Simulation summary

r2SCAN gives the 193Ir Mössbauer spectrum of Zr2Ir3Si4 [Cmce] a mean isomer shift δ with respect to metallic iridium of 0.31 mm/s.
r2SCAN predicts that the 193Ir Mössbauer effect in Ga$_5$ZnIr$_6$ [Immm, #71] has a mean isomer shift δ with respect to metallic iridium of -1.25 mm/s.
r2SCAN predicts that the 193Ir Mössbauer effect in Ir$_{11}$Mg$_6$B$_6$ [Pmmm, #47] has a mean isomer shift δ with respect to metallic iridium of -0.38 mm/s.
r2SCAN predicts that the 193Ir Mössbauer effect in Ir$_6$Rh$_5$Ni [Immm, #71] has a mean isomer shift δ with respect to metallic iridium of 0.48 mm/s.
r2SCAN gives the 193Ir Mössbauer effect in Ir$_9$La$_2$Ca [R$\bar{3}$m, #166] a mean isomer shift δ with respect to metallic iridium of 0.97 mm/s.
r2SCAN predicts that the 193Ir Mössbauer effect in Al$_2$Ir$_3$Mn [P4/mmm, #123] has a mean isomer shift δ with respect to metallic iridium of -0.37 mm/s.
r2SCAN predicts that the 193Ir Mössbauer effect in Ir$_4$TiCa$_2$Si$_3$ [P$\bar{4}$m2, #115] has a mean isomer shift δ with respect to metallic iridium of 0.96 mm/s.
r2SCAN predicts that the 193Ir Mössbauer effect in AlIr$_4$Sr$_2$Ge$_3$ [P$\bar{4}$m2, #115] has a mean isomer shift δ with respect to metallic iridium of 0.32 mm/s.
r2SCAN predicts that the 193Ir Mössbauer effect in Ir$_4$VNb$_3$ [P2/m, #10] has a mean isomer shift δ with respect to metallic iridium of 1.14 mm/s.
r2SCAN predicts that the 193Ir Mössbauer effect in Ir$_5$Rh$_7$ [Cmmm, #65] has a mean isomer shift δ with respect to metallic iridium of 0.47 mm/s.